Task: estimate the r2SCAN shifted to the HSE06 gap result for Rb2LaHgF8 in No. 2.
Answer: zero-frequency electronic refractive index 1.62, high-frequency dielectric constant 2.61, refractive index n (λ = 589 nm) 1.68, birefringence Δn at long wavelengths 0.209, optical birefringence at 589 nm 0.276 and threshold energy for direct absorption of 1 per micrometer 2.58 eV

Task: estimate the r2SCAN+rVV10 shifted to the HSE06 gap result for KNbPSe5 in No. 12.
Answer: zero-frequency electronic refractive index 2.64, high-frequency dielectric constant 6.95, refractive index n (λ = 589 nm) 3.03, birefringence Δn at long wavelengths 0.148, optical birefringence at 589 nm 0.414 and threshold energy for direct absorption of 1 per micrometer 1.49 eV